According to PET-OMAD-S (machine-learned potential), Ga₂PN (space group P4̄m2) has a unit cell volume (Z = 1) of 61.40 Å³.

At the MACE-MPA-0 (machine-learned potential) level, Co₂ZrSi₂ (cobalt zirconium silicide) (space group I4/mmm) shows a unit cell volume (10 atoms) of 135.8 Å³.

According to Stillinger-Weber (force field), CdHg3Te4 (space group Amm2) has a unit cell volume of 540.3 Å³, a number of formula units Z of 2 and a volume per atom of 33.77 Å³.

According to rSCAN, RbNa₂BN₂ (space group I4/mmm) has a cell volume (Z = 2) of 188.1 Å³.